DFT results

A neutral missing sulfur atom in 6H-zinc monosulfide (2a site (0, 0, 0.13), S-rich conditions) was studied in r²SCAN, where its unrelaxed defect formation energy equals 4.60 eV and its total magnetic moment change ΔM equals 0.0 Bohr magnetons.
Within r²SCAN, a neutral missing bismuth atom in perovskite SrBiO₃ (Wyckoff 2d, x = 0.5, y = 0, z = 0.5, bismuth-rich growth conditions) is found to have an unrelaxed defect formation energy of 7.44 eV.
A neutral missing tellurium atom in Tl₇Ag₃₆Te₂₂ (space group Fm3̄m) (Te-rich chemical potentials, position 48i, (x, y, z) = (0.5, 0.16, 0.16)) was studied in r2SCAN+rVV10, where its unrelaxed defect formation energy equals 1.90 eV and its total magnetic moment change ΔM equals 0.0 Bohr magnetons.
A neutral missing niobium atom in Nb₂Pt₃ (space group Immm) (niobium-rich environment) was studied in r²SCAN, where its unrelaxed defect formation energy equals 3.06 eV and its total magnetic moment change ΔM equals 0.0 Bohr magnetons.
Within r²SCAN, a neutral missing manganese atom in B2 MnZn (manganese-rich environment) is found to have an unrelaxed defect formation energy of 1.42 eV and a total magnetic moment change ΔM of 3.6 Bohr magnetons.
Within r²SCAN, a neutral missing niobium atom in Nb₄CoSi (space group P4/mcc) (niobium-rich environment) is found to have an unrelaxed defect formation energy of 3.84 eV and a total magnetic moment change ΔM of 0.0 Bohr magnetons.
Within r2SCAN+rVV10, a neutral missing cesium atom in Cs₃Re₃S₄I₄ (space group Fm3̄m) (cesium-rich environment) is found to have an unrelaxed defect formation energy of 4.83 eV and a total magnetic moment change ΔM of 0.9 Bohr magnetons.
A neutral missing nitrogen atom in La₂N₂Te (space group C2/c) (nitrogen-rich environment) was studied in r²SCAN, where its unrelaxed defect formation energy equals 2.04 eV and its total magnetic moment change ΔM equals 1 Bohr magnetons.
A neutral missing oxygen atom in Bi₂Al₄O₉ (space group Pbam) (4g position, fractional coordinates 0.14, 0.07, 0, O-rich chemical potential) was studied in r²SCAN, where its unrelaxed defect formation energy equals 5.74 eV and its total magnetic moment change ΔM equals 0.0 Bohr magnetons.
A neutral Sb vacancy in Sc2SbS (space group Pnma) (Sb-rich) was studied in r²SCAN, where its unrelaxed defect formation energy equals 3.97 eV and its total magnetic moment change ΔM equals 0.0 Bohr magnetons.
Within r²SCAN, a neutral missing tin atom in MoSn₂ (space group P6₂22) (Wyckoff 6f, x = 0.5, y = 0, z = 0.4, tin-rich growth conditions) is found to have an unrelaxed defect formation energy of 2.88 eV and a total magnetic moment change ΔM of 0.0 Bohr magnetons.
A neutral Al vacancy in Ta3AlC2 (space group P63/mmc) (Al-rich) was studied in r²SCAN, where its unrelaxed defect formation energy equals 3.37 eV and its total magnetic moment change ΔM equals 0.0 Bohr magnetons.
A neutral missing arsenic atom in AgZnAsS₃ (space group Cc) (arsenic-rich environment) was studied in r²SCAN, where its unrelaxed defect formation energy equals 3.60 eV and its total magnetic moment change ΔM equals 1 Bohr magnetons.
A neutral missing boron atom in Ba₃Si₂B₆O₁₆ (space group P1̄) (B-rich chemical potentials, position 2i, (x, y, z) = (0.47, 0.3, 0.98)) was studied in r²SCAN, where its unrelaxed defect formation energy equals 10.87 eV and its total magnetic moment change ΔM equals 1 Bohr magnetons.
A neutral missing barium atom in Ba₄La₂Cu₆O₁₃ (space group Fmmm) (barium-rich environment) was studied in r²SCAN, where its unrelaxed defect formation energy equals 8.76 eV.
Within r²SCAN, a neutral missing tungsten atom in TaWMn₄ (space group P3̄m1) (tungsten-rich environment) (remark: ends as Mn on W's site beside a vacancy of Mn) is found to have an unrelaxed defect formation energy of 3.57 eV and a total magnetic moment change ΔM of 0.3 Bohr magnetons.
A neutral missing nickel atom in Pr₂NiGa₁₂ (space group P4/nbm) (nickel-rich environment) was studied in r²SCAN, where its unrelaxed defect formation energy equals 1.85 eV and its change in total magnetic moment excluding 4f moments equals 0.0 Bohr magnetons.
Within r²SCAN, a neutral missing aluminum atom in alpha-strontium monoaluminate (2a site (0.2, 0.32, 0.32), Al-rich conditions) is found to have an unrelaxed defect formation energy of 13.84 eV and a total magnetic moment change ΔM of 1 Bohr magnetons.
Within r²SCAN, a neutral B vacancy in ScRh3B (space group Pm-3m) (B-rich) is found to have an unrelaxed defect formation energy of 1.71 eV and a total magnetic moment change ΔM of 0.0 Bohr magnetons.
Within r²SCAN, a neutral missing molybdenum atom in ZrMoSi (space group Pnma) (molybdenum-rich environment) is found to have an unrelaxed defect formation energy of 2.68 eV and a total magnetic moment change ΔM of 0.0 Bohr magnetons.
A neutral missing nitrogen atom in Ca₂AuN (space group Cmcm) (nitrogen-rich environment) was studied in r²SCAN, where its unrelaxed defect formation energy equals 2.39 eV.
A neutral missing tantalum atom in 6H-Ba₄Ta₂O₉ (space group P6₃/m) (tantalum-rich environment) was studied in r²SCAN, where its unrelaxed defect formation energy equals 18.60 eV and its total magnetic moment change ΔM equals 1 Bohr magnetons.
Within r²SCAN, a neutral missing rhodium atom in LaRh₃ (space group R3̄m) (6c position, (x, y, z) = (0, 0, 0.33), rhodium-rich environment) is found to have an unrelaxed defect formation energy of 1.13 eV and a total magnetic moment change ΔM of 0.0 Bohr magnetons.
A neutral missing titanium atom in TiRhAs (space group Pnma) (titanium-rich environment) was studied in r²SCAN, where its unrelaxed defect formation energy equals 2.93 eV and its total magnetic moment change ΔM equals 0.0 Bohr magnetons.